Calculations on orthorhombic neodymium osmium oxide (Nd3OsO7) (Cmcm) with DFT-r2SCAN yield an average osmium spin moment with its induced spin polarisation included of 2.79 Bohr magnetons.
With DFT-r2SCAN, we obtain for monoclinic Li2Hg(HF2)F4 (C2/m) an average mercury spin moment with its induced spin polarisation included of 1 Bohr magnetons.
With r²SCAN+rVV10, we obtain for C7H8MnO7 (P3221) an average manganese spin moment with its induced spin polarisation included of 5 Bohr magnetons.
With DFT-r2SCAN, we obtain for FeAl2S4 (I-4) an average iron spin moment with its induced spin polarisation included of 4 Bohr magnetons.
With DFT-r2SCAN, we obtain for rhombohedral cobalt telluride (Co2Te3) (R-3c) an average cobalt spin moment with its induced spin polarisation included of 0.97 Bohr magnetons.
With DFT-r2SCAN, we obtain for α-K2AgF4 an average silver spin moment with its induced spin polarisation included of 1 Bohr magnetons.
Calculations on monoclinic gallium aluminum chromium fluoride (GaAlCrF6) (C2) with r²SCAN+U yield an average chromium spin moment with its induced spin polarisation included of 4 Bohr magnetons.
With r²SCAN+U, we obtain for tetragonal magnesium manganese fluoride (Mg2MnF6) (P4_2/mnm) an average manganese spin moment with its induced spin polarisation included of 5 Bohr magnetons.
With r²SCAN+rVV10, we obtain for C30H22Cl4CuN8O4 (P-1) an average copper spin moment with its induced spin polarisation included of 1 Bohr magnetons.
Calculations on monoclinic potassium lithium manganese oxide (KLiMnO2) (C2/m) with DFT-r2SCAN yield an average manganese spin moment with its induced spin polarisation included of 4.83 Bohr magnetons.
With DFT-r2SCAN, we obtain for monoclinic lithium yttrium osmium oxide (Li4YOsO6) (C2) an average osmium spin moment with its induced spin polarisation included of 3 Bohr magnetons.
With DFT-r2SCAN, we obtain for cubic intermetallic BaSr3Ni (Pm-3m) an average nickel spin moment with its induced spin polarisation included of 0.37 Bohr magnetons.
With r²SCAN+U+rVV10, we obtain for monoclinic Mn(NH3)2I2 (C2/m) an average manganese spin moment with its induced spin polarisation included of 5 Bohr magnetons.
With DFT-r2SCAN, we obtain for orthorhombic intermetallic FeNiGaAl (Pmmm) an average iron spin moment with its induced spin polarisation included of 1.7 Bohr magnetons.
Calculations on orthorhombic barium manganese selenide (Ba2MnSe3) (Pnma) with DFT-r2SCAN yield an average manganese spin moment with its induced spin polarisation included of 4.93 Bohr magnetons.
Calculations on monoclinic MnBr2·2H2O (C2/m) with r²SCAN+U+rVV10 yield an average manganese spin moment with its induced spin polarisation included of 5 Bohr magnetons.
With r²SCAN+U, we obtain for KCr(C2O4)2·2H2O (C2/m) an average chromium spin moment with its induced spin polarisation included of 3 Bohr magnetons.
With r²SCAN+U, we obtain for rhombohedral potassium chromium oxide (KCrO2) (R-3m) an average chromium spin moment with its induced spin polarisation included of 3 Bohr magnetons.
Calculations on monoclinic Rb2TaBr4F2 (C2/m) with r²SCAN+rVV10 yield an average tantalum spin moment with its induced spin polarisation included of 1 Bohr magnetons.
With r²SCAN+U, we obtain for trigonal Na2BaCoV2O8 (P-3) an average cobalt spin moment with its induced spin polarisation included of 3 Bohr magnetons.
With DFT-r2SCAN, we obtain for tetragonal silver palladium platinum fluoride (AgPdPtF6) (P4_2nm) an average palladium spin moment with its induced spin polarisation included of 1 Bohr magnetons.
With r²SCAN+U+rVV10, we obtain for Hg2MnCl6 (C2/m) an average manganese spin moment with its induced spin polarisation included of 5 Bohr magnetons.
Calculations on cubic strontium magnesium platinum oxide (Sr2MgPtO6) (Fm-3m) with DFT-r2SCAN (remark: With all its spins parallel, the crystal lies 15 meV per spin above this order in r2SCAN, which is far more than in the model. So its spins don't follow the model, and none of these values can be relied on) yield an average platinum spin moment with its induced spin polarisation included of 1.61 Bohr magnetons.
Calculations on cubic rubidium indium molybdenum fluoride (Rb2InMoF6) (Fm-3m) with r²SCAN+U yield an average molybdenum spin moment with its induced spin polarisation included of 3 Bohr magnetons.